{"formula": "Y₃O₃TeCl", "sg": "#129", "xc": "r2SCAN+rVV10", "unit cell volume (Z = 2) [Å³]": 289.3}
{"formula": "BaPdP", "sg": "#187", "xc": "r2SCAN", "unit cell volume [Å³]": 73.26, "number of formula units Z": 1}
{"formula": "W2NiP3", "sg": "C2/m", "xc": "r2SCAN", "unit cell volume [Å³]": 336.1, "number of formula units Z": 4, "volume per atom [Å³]": 14.00}
{"formula": "ZrRh", "sg": "#62", "xc": "HSE12s", "unit cell volume (8 atoms) [Å³]": 142.5}
{"formula": "BaCuAg₂In", "sg": "#107", "xc": "PET-OMat-S (machine-learned potential)", "unit cell volume [Å³]": 251.0, "number of atoms in the cell": 10}
{"formula": "Zr15NbO32", "sg": "I222", "xc": "r2SCAN", "unit cell volume [Å³]": 1082, "number of formula units Z": 2, "volume per atom [Å³]": 11.27}
{"formula": "TiNi₂Al", "sg": "#225", "xc": "PBE", "unit cell volume [Å³]": 204.9, "number of atoms in the cell": 16, "volume per atom [Å³]": 12.81}
{"formula": "LiTm2PS2", "sg": "P-3m1", "xc": "r2SCAN", "unit cell volume [Å³]": 122.5, "number of formula units Z": 1}
{"formula": "beta-KBiP₂Se₆", "xc": "PBE+D3", "unit cell volume [Å³]": 525.0, "number of formula units Z": 2, "volume per atom [Å³]": 26.25}
{"formula": "PdSn₂", "sg": "#225", "xc": "HSE06", "unit cell volume (Z = 4) [Å³]": 271.2}
{"formula": "AcFe2I8", "sg": "Cm", "xc": "r2SCAN+U+rVV10", "unit cell volume [Å³]": 947.3, "number of atoms in the cell": 22, "volume per atom [Å³]": 43.06}
{"formula": "LiCuNpS3", "sg": "Cmcm", "xc": "r2SCAN", "unit cell volume [Å³]": 485.3, "number of atoms in the cell": 24}
{"formula": "Gd₂GeO₄(CO₃)", "sg": "#2", "xc": "r2SCAN", "unit cell volume [Å³]": 271.3, "number of formula units Z": 2}
{"formula": "BeGePAs", "sg": "#24", "xc": "PBEsol", "unit cell volume (Z = 4) [Å³]": 294.0}
{"formula": "NbPdS₂", "sg": "#166", "xc": "HSE06", "unit cell volume (hexagonal axes) [Å³]": 212.1, "number of formula units Z": 3}
{"formula": "Mg2AlTaO6", "sg": "Fm-3m", "xc": "r2SCAN+rVV10", "unit cell volume [Å³]": 431.0, "number of atoms in the cell": 40}
{"formula": "In₂Al₂As₃P", "sg": "#42", "xc": "PET-OMat-S (machine-learned potential)", "unit cell volume [Å³]": 818.3, "number of formula units Z": 4}
{"formula": "Gd₃In₅O₁₂", "sg": "#230", "xc": "r2SCAN", "unit cell volume (Z = 8) [Å³]": 2243}
{"formula": "Ge₅Si₃", "sg": "#8", "xc": "r2SCAN", "unit cell volume [Å³]": 346.7, "number of atoms in the cell": 16}
{"formula": "Hf₈Al₃Ga", "sg": "#89", "xc": "PBE", "unit cell volume [Å³]": 242.9, "number of formula units Z": 1}
{"formula": "BiInTe₃", "sg": "#160", "xc": "r2SCAN+rVV10", "unit cell volume (hexagonal axes, 15 atoms) [Å³]": 497.6}
{"formula": "GeIr2O7", "sg": "C2/c", "xc": "r2SCAN+rVV10", "unit cell volume [Å³]": 403.2, "number of formula units Z": 4, "volume per atom [Å³]": 10.08}
{"formula": "NiCu₁₇P₉", "sg": "#119", "xc": "r2SCAN", "unit cell volume (54 atoms) [Å³]": 721.4, "volume per atom [Å³]": 13.36}
{"formula": "Ca₃Ag₇Al₂", "sg": "#166", "xc": "r2SCAN", "unit cell volume (hexagonal axes) [Å³]": 748.1, "number of atoms in the cell": 36}
{"formula": "HfSnO₄", "sg": "#65", "xc": "SevenNet-l3i5 (machine-learned potential)", "unit cell volume (Z = 2) [Å³]": 152.5}
{"formula": "PbSnO₂", "sg": "#99", "xc": "LDA", "unit cell volume [Å³]": 70.49, "number of formula units Z": 1}
{"formula": "hexagonal iron(II) selenide", "sg": "#194", "xc": "PBEsol", "unit cell volume (4 atoms) [Å³]": 59.03}
{"formula": "rock-salt TiN", "sg": "Fm-3m", "xc": "PBE", "unit cell volume [Å³]": 76.68, "number of formula units Z": 4}
{"formula": "C₆H₁₂Cl₂HgN₄S₃", "sg": "#2", "xc": "SevenNet-0+D3(BJ) (machine-learned potential)", "unit cell volume (Z = 2) [Å³]": 633.6}
{"formula": "InGaTe₂", "sg": "#187", "xc": "vdW-DF-cx", "unit cell volume [Å³]": 264.0, "number of formula units Z": 2}
{"formula": "Si₂Ge₃C₇", "sg": "#8", "xc": "PBEsol", "unit cell volume (24 atoms) [Å³]": 275.7}
{"formula": "SrSn₅", "sg": "#191", "xc": "SOGGA11", "unit cell volume (6 atoms) [Å³]": 179.6}